DFT results

HSE06 predicts that KSbTeO6 (P-31c, no. 163) has a cell volume (Z = 2) of 287.3 Å³.

rev-vdW-DF2 gives aluminum (Cmcm, no. 63) a cell volume (4 atoms) of 71.38 Å³ and a volume per atom of 17.84 Å³.

PET-MAD-S 1.6 (machine-learned potential) predicts that Cd3SbAs (Cmme, no. 67) has a cell volume of 558.6 Å³ and a number of atoms in the cell of 20.

HSE06 predicts that Ba2CdAs2 (Cmc21, no. 36) has a cell volume (20 atoms) of 656.4 Å³.

r2SCAN predicts that zinc-blende NbN (F-43m) has a cell volume of 107.2 Å³ and a number of atoms in the cell of 8.

MS2 predicts that PdCu3Ga8 (Pm-3m) has a cell volume of 192.4 Å³, a number of formula units Z of 1 and a volume per atom of 16.03 Å³.

LDA predicts that Ni6InPdSn3Sb (Pmm2, no. 25) has a cell volume (12 atoms) of 190.3 Å³.

PBE predicts that ZnHfO3 (R3c, no. 161) has a cell volume (hexagonal axes) of 353.1 Å³ and a number of atoms in the cell of 30.